fcc Nb by PET-MAD-S 1.6 (machine-learned potential) → cell volume (4 atoms) 75.43 Å³
CaYRu2O6 [Imm2] by r²SCAN → cell volume 231.4 Å³, number of atoms in the cell 20, volume per atom 11.57 Å³
D024 ZrPt3 [P63/mmc] by GGA-PBEsol → cell volume 255.6 Å³, number of atoms in the cell 16
rorisite (CaFCl) [P4/nmm] by SevenNet-l3i5 (machine-learned potential) → cell volume 106.7 Å³, number of atoms in the cell 6
SrP [P-6m2] by GGA-PBEsol → cell volume (4 atoms) 110.8 Å³
CsRaBiThO6 [F-43m] by r²SCAN → cell volume (Z = 4) 694.0 Å³
Y2Sc2O [P4/mmm] by GGA-PBEsol → cell volume (5 atoms) 104.2 Å³
CaCu [Cmcm] by vdW-DF-cx → cell volume (Z = 4) 183.5 Å³